Computed values

Within r2SCAN+rVV10, Ag₄Ba₂Sb₃As (space group P4̄m2) is found to have an elastic constant (C11) of 84.7 GPa, an elastic constant (C12) of 42.2 GPa, an elastic constant (C13) of 55.1 GPa, an elastic constant (C33) of 79.7 GPa, an elastic constant (C44) of 25.9 GPa and an elastic constant (C66) of 19.8 GPa.

Y₂La₃CaSe₆ (space group C2/m) was studied in r2SCAN+rVV10, where its elastic constant (C46) equals 28.6 GPa.